| formula | space group | functional | E_f [eV per atom] |
|---|---|---|---|
| ThCl (thorium monochloride) | P4/nmm | r²SCAN | -1.31 |
| AlTaWO7 | R3m | r²SCAN | -2.79 |